Simulation summary

r²SCAN gives Ir4HgTl3 (P4/mmm, #123) a volume of the conventional unit cell of 141.9 Å³ and a number of atoms in the cell of 8. PET-OMAD-S (machine-learned potential) gives GeSi3 (P3m1) a unit-cell volume of 82.36 Å³ and a number of formula units Z of 1.